{"formula": "monoclinic CuBeGaSe3", "sg": "Cm", "xc": "r²SCAN", "remark": "signs depend on the cell's orientation", "piezoelectric strain coefficient d31 [pC/N]": 0.0, "piezoelectric strain coefficient d32 [pC/N]": 1.0, "piezoelectric strain coefficient d33 [pC/N]": -0.3, "piezoelectric strain coefficient d35 [pC/N]": -0.7}
{"formula": "monoclinic CoCr2Se3S", "sg": "Cm", "xc": "r²SCAN and HSE06", "remark": "signs depend on the cell's orientation", "piezoelectric strain coefficient d31 [pC/N]": 0.4, "piezoelectric strain coefficient d32 [pC/N]": -0.2, "piezoelectric strain coefficient d33 [pC/N]": 0.1, "piezoelectric strain coefficient d35 [pC/N]": 1.3}
{"formula": "SrTi2O5", "sg": "C2", "xc": "r²SCAN", "remark": "signs depend on the cell's orientation", "piezoelectric strain coefficient d14 [pC/N]": 0.1, "piezoelectric strain coefficient d16 [pC/N]": 0.7, "piezoelectric strain coefficient d21 [pC/N]": -0.5, "piezoelectric strain coefficient d22 [pC/N]": 11.7, "piezoelectric strain coefficient d23 [pC/N]": -7.5, "piezoelectric strain coefficient d25 [pC/N]": 0.8}
{"formula": "trigonal Ca3Al3TaSi2O14", "sg": "P321", "xc": "r²SCAN", "remark": "signs depend on the cell's orientation", "piezoelectric strain coefficient d11 [pC/N]": -3.4, "piezoelectric strain coefficient d14 [pC/N]": 8.4}
{"formula": "tetragonal inverse spinel Zn2GeO4", "xc": "r²SCAN", "remark": "signs depend on the cell's orientation", "piezoelectric strain coefficient d14 [pC/N]": 0.1}
{"formula": "tetragonal Ba2CoSi2O7", "xc": "r²SCAN+U and HSE06", "remark": "signs depend on the cell's orientation", "piezoelectric strain coefficient d14 [pC/N]": 1.6, "piezoelectric strain coefficient d36 [pC/N]": -1.8}
{"formula": "chalcopyrite LiGaTe2", "xc": "r²SCAN+rVV10 and r²SCAN", "remark": "signs depend on the cell's orientation", "piezoelectric strain coefficient d14 [pC/N]": -0.1, "piezoelectric strain coefficient d36 [pC/N]": 1.6}
{"formula": "Be2Ge2As3P", "sg": "C2", "xc": "r²SCAN", "remark": "signs depend on the cell's orientation", "piezoelectric strain coefficient d14 [pC/N]": -1.1, "piezoelectric strain coefficient d16 [pC/N]": 1.6, "piezoelectric strain coefficient d21 [pC/N]": 0.9, "piezoelectric strain coefficient d22 [pC/N]": 0.0, "piezoelectric strain coefficient d23 [pC/N]": -0.6, "piezoelectric strain coefficient d25 [pC/N]": -1.4}